Calculations on C8H18N12 (P-1) with r2SCAN+rVV10 shifted to the HSE06 gap yield a n(589 nm) at 36° from c of 1.54, a n (λ = 589 nm, E at 23° to a) of 1.74 and a real part of the refractive index at 589 nm with the electric field 49° off the b axis of 1.74.